Calculated properties

Ta$_{4}$W$_{2}$Ru$_{3}$ intermetallic (P$\bar{3}$m1) was studied in PET-MAD-S 1.6 (machine-learned potential), where its modulus of rigidity (Hill average) equals 89.39 GPa, its Young's modulus (Voigt–Reuss–Hill average) equals 234.6 GPa, its elastic tensor component C$_{11}$ equals 329.8 GPa, its elastic tensor component C$_{12}$ equals 150.9 GPa, its elastic tensor component C$_{13}$ equals 144.1 GPa and its elastic tensor component C$_{33}$ equals 334.4 GPa.